DFT-r2SCAN run on rhombohedral Au9 Bi2 Sr1 (R-3m, rhombohedral) finished: states at the Fermi level = 0.36 per eV per atom
r2SCAN+rVV10 run on hexagonal Mo1 S2 Te2 W1 (P-6m2, hexagonal) finished: interband ε2 (0.5 eV) = 0.04, interband ε2 (0.75 eV) = 0.04, interband ε2 (1 eV) = 0.15, interband ε2 (1.25 eV) = 5.2, interband ε2 (1.5 eV) = 6.8, interband ε2 (2 eV) = 11
DFT-r2SCAN run on orthorhombic Cr2 Hf1 (Cmcm, orthorhombic) finished: net spin moment (with spin-orbit coupling) = 0.07 μB per formula unit
PBEsol+DMFT at 600 K with a fixed double counting run on orthorhombic Fe5 Si3 (Cmmm, orthorhombic), double counting: fixed, bands: pbesol, kelvin: 600 finished: magnetic ions' share of the states at the poorer edge of the gap by DMFT, taken as 0 if there is no gap or a wide band sets it = 0.00 %
DFT-r2SCAN run on monoclinic Al3 La1 Pd4 (C2/m, monoclinic), ε_biax = -1% in the (0001) plane finished: lattice constant a = 7.352 Å, lattice constant b = 4.245 Å, lattice constant c = 9.309 Å, density = 7.647 g/cm³, mean distance to the nearest neighbour = 2.617 Å, shortest distance from La to its first shell of neighbours = 3.148 Å
DFT-r2SCAN run on moganite-type AlPO4 (P2/c, monoclinic) finished: electrons per atom (filled shells, Al 3p) = 0.7, band centre from the valence band top (filled shells, Al 3p) = -4.32 eV, electrons per atom (filled shells, P 3p) = 1.1, band centre from the valence band top (filled shells, P 3p) = -5.13 eV, electrons per atom (filled shells, O 2p) = 5.1, band centre from the valence band top (filled shells, O 2p) = -2.62 eV
DFT-r2SCAN run on TiRh3 on InAlP2(001) finished: interface energy = -0.24 J/m²
DFT-r2SCAN run on rhombohedral Al3 B4 O12 Sn1 (R32, rhombohedral) finished: rms displacement along one axis at 0 K (Al) = 0.042 Å, rms displacement along one axis at 0 K (Sn) = 0.036 Å, rms displacement along one axis at 0 K (B) = 0.050 Å, rms displacement along one axis at 0 K (O) = 0.052 Å
r2SCAN+rVV10 run on tetragonal Ga1 In1 Mg1 Se4 (I-4, tetragonal), at a temperature of 300 K finished: lattice thermal conductivity = 5.3 W/(m K), isotopically pure lattice thermal conductivity = 5.4 W/(m K), lattice thermal conductivity in 100 nm grains = 2.9 W/(m K), lattice thermal diffusivity = 3.5 mm²/s, isochoric heat capacity = 1.48 MJ/(m³ K), heat capacity weighted anharmonic linewidth percent of frequency = 0.91
DFT-r2SCAN run on rhombohedral F6 K1 P1 (R-3, rhombohedral) finished: mean Bader basin volume (K) = 19.1 Å³, mean Bader basin volume (P) = 2.1 Å³, mean Bader basin volume (F) = 13.7 Å³
DFT-r2SCAN run on cubic Re1 W1(111) (Fd-3m, cubic) finished: surface energy = 3.41 J/m2
r2SCAN+rVV10 with HSE06 band edges run on monoclinic Ba2 Ge1 Se2 Te2 (P21/m, monoclinic), selenium vacancy (remark: further charges may be stable) finished: transition level above valence band (+2/0) = 0.30 eV, transition level below conduction band (+2/0) = 1.26 eV
diffusion Monte Carlo on cohesion (with LDA's fixed nodes) run on Mg2Al2Se4S (P-3m1) finished: cohesive energy by diffusion Monte Carlo = 3.96 eV per atom
HSE06+SOC run on Na2SiO3 (Cmc21), electrons finished: Seebeck coefficient at 600 K (doping 1e+18 per cm³) = -488 μV/K, Seebeck coefficient at 600 K (doping 1e+19 per cm³) = -293 μV/K, Seebeck coefficient at 600 K (doping 1e+20 per cm³) = -120 μV/K
DFT-r2SCAN run on SrPd5Sb2 (Immm) finished: unscreened plasma energy of free electrons = 3.57 eV, least unscreened plasma energy over polarisations = 3.30 eV, lowest plasmon = 13.11 eV, plasmonic quality −ε1/ε2 at 633 nm = 0.27, sunlight absorbed by an opaque piece = 41 %, daylight through a 10 nm film = 35 %
DFT (LDA) run on trigonal Al2 Ga2 P3 Sb1 (P3m1, trigonal), neutral antimony vacancy, 32-atom supercell, referenced to the pure elements (remark: doubtful: it includes the strain energy of another functional's geometry) finished: defect formation energy = 2.15 eV
DFT-r2SCAN run on trigonal Ir2 Ni1 (P-3m1, trigonal) finished: states at the Fermi level = 1.06 per eV per atom
DFT-HSE06 run on rhombohedral Ni1 O3 Sn1 (R-3, rhombohedral) finished: theoretical least direct gap = 3.39 eV
r2SCAN+rVV10 run on orthorhombic Hg1 Pb1 Se2 (Amm2, orthorhombic), P = 4 GPa finished: lattice constant a = 4.329 Å, lattice constant b = 3.902 Å, lattice constant c = 11.49 Å, density = 9.679 g/cm³, mean distance to the nearest neighbour = 2.805 Å
DFT (LDA) run on tetragonal Fe1 Si5 (I4/mcm, tetragonal), in the unit cell of FeGa5 finished: net moment = 0.29 μB/atom
r2SCAN+rVV10 run on orthorhombic Mg1 P2 Sr2 (Ibam, orthorhombic) finished: energy above hull = 25 meV/atom, cohesive energy = 3.77 eV/atom, density = 3.30 g/cm³
r2SCAN+U run on monoclinic Ca1 Fe1 La1 Ni1 O6 (Pc, monoclinic) finished: states at the Fermi level per eV per atom of its element (Ca 3d) = 0.001, states at the Fermi level per eV per atom of its element (La 5d) = 0.002, states at the Fermi level per eV per atom of its element (La 4f) = 0.001, states at the Fermi level per eV per atom of its element (Ni 3d) = 0.040, states at the Fermi level per eV per atom of its element (Fe 3d) = 0.047, states at the Fermi level per eV per atom of its element (O 2p) = 0.040
DFT-r2SCAN run on cubic B1 In1 La3 (Pm-3m, cubic) finished: electrons per atom (filled shells, La 5d) = 2.1, band centre from the Fermi level (filled shells, La 5d) = -1.25 eV, electrons per atom (filled shells, La 4f) = 0.1, band centre from the Fermi level (filled shells, La 4f) = -0.84 eV, electrons per atom (filled shells, In 5s) = 1.3, band centre from the Fermi level (filled shells, In 5s) = -4.64 eV
DFT-HSE06 run on cubic Cl8 Li6 V1 (Fm-3m, cubic) finished: theoretical band gap = 4.53 eV
DFT-r2SCAN run on cubic Pt4 Ru1 Ta1 (F-43m, cubic), in the unit cell of TaRuNi4 (remark: without LO-TO splitting) finished: top optical phonon = 529 cm-1
DFT-r2SCAN run on tetragonal Hf2 N1 Sc2 Sn2 (I4/mmm, tetragonal) finished: states at the Fermi level per eV per atom of its element (Sc 3d) = 1.17, states at the Fermi level per eV per atom of its element (Hf 5d) = 0.79, states at the Fermi level per eV per atom of its element (Sn 5s) = 0.003, states at the Fermi level per eV per atom of its element (Sn 5p) = 0.18, states at the Fermi level per eV per atom of its element (N 2p) = 0.069
r2SCAN+SOC run on tetragonal Ag1 C1 Mn1 Y2 (P4/mmm, tetragonal) finished: orbital moments (spins along c, Ag) = -0.009 μB
DFT-HSE06 run on rhombohedral YOF (R-3m, rhombohedral), manganese at the yttrium position finished: transition level above valence band (-1/-2) = 6.48 eV, transition level below conduction band (-1/-2) = 0.16 eV
DFT-r2SCAN run on tetragonal Ag3 As1 S4 (I-42m, tetragonal) finished: electrons per atom (filled shells, Ag 4d) = 9.8, band centre from the valence band top (filled shells, Ag 4d) = -3.18 eV, electrons per atom (filled shells, As 4s) = 1.4, band centre from the valence band top (filled shells, As 4s) = -13.27 eV, electrons per atom (filled shells, As 4p) = 2.7, electrons per atom (filled shells, S 3p) = 4.7
r2SCAN+U run on DyMn2O5 (Pbam) finished: bulk modulus = 179 GPa
DFT-r2SCAN run on cubic Al4 Nb1 Zr1 (F-43m, cubic), ε_biax = +0.5% in the (001) plane finished: volume = 16.8 Å³/atom
DFT-r2SCAN run on tetragonal Bi2 Pd6 Sn1 (I4mm, tetragonal) finished: bulk modulus = 103 GPa